Computed values

formula & space group & method & remark & result \\
\hline
Ba3Au3Ga2 & Cmcm & DFT-r2SCAN & - & unit-cell volume 927.0 Å³; number of formula units Z 4 \\
HfNi$_{4}$Cu & F-43m, no. 216 & optB86b-vdW & - & conventional cell volume (24 atoms) 294.8 Å³ \\
Al2TeSSe & Cc & DFT-PBEsol & doubtful: two programs disagree under PBEsol & unit cell volume 558.7 Å³; number of formula units Z 4 \\
MgCd$_{3}$SeTe$_{3}$ & P3m1, no. 156 & DFT-PBEsol & - & cell volume 259.3 Å³; number of formula units Z 1 \\
ZnSiO$_{3}$ & Ibam, no. 72 & SevenNet-0 (machine-learned potential) & doubtful & unit cell volume (40 atoms) 577.8 Å³; volume per atom 14.44 Å³ \\
ScNiAl2 & Cmcm & DFT-PBEsol & - & unit cell volume 249.4 Å³; number of atoms in the cell 16 \\
PdLiIn$_{2}$ & Fm-3m, no. 225 & DFT-r2SCAN & - & cell volume V (Z = 4) 281.6 Å³ \\
ordered Rb$_{0.5}$Na$_{0.5}$TaO$_{3}$ & C2/m, no. 12 & DFT-r2SCAN & - & cell volume V (40 atoms) 606.0 Å³ \\